Computed values

triclinic AgAuSn4Bi6 (No. 1); HISS; unit cell volume (Z = 1) 438.5 Å³
Ta3FePt (Cmme); PBEsol; unit cell volume (Z = 8) 636.5 Å³; volume per atom 15.91 Å³
Ni5Rh6Ga (Immm); r2SCAN; unit cell volume (Z = 2) 303.6 Å³
orthorhombic CaTlSn4 (No. 71); r2SCAN; unit cell volume (12 atoms) 332.3 Å³
monoclinic AgCd2FeTe4 (No. 8); PBE; unit cell volume 527.0 Å³; number of formula units Z 2
hexagonal Mg2RuGa (No. 194); TM; unit cell volume 137.8 Å³; number of formula units Z 2
orthorhombic Co3Pt3NiSn (No. 38); r2SCAN; unit cell volume (16 atoms) 222.3 Å³
tetragonal RhHgPb4 (No. 97); PBE; unit cell volume (Z = 2) 313.8 Å³
MnF3 (Pm-3m); MACE-MPA-0 (machine-learned potential); unit cell volume (4 atoms) 60.94 Å³
rutile VO2 (No. 136); PBEsol; unit cell volume (6 atoms) 57.84 Å³; volume per atom 9.640 Å³
hexagonal NbCoSi (No. 189); PBEsol; unit cell volume (9 atoms) 117.9 Å³
triclinic Li4H16As3PC4O12 (No. 1); HSE06+D3; unit cell volume 409.0 Å³; number of formula units Z 1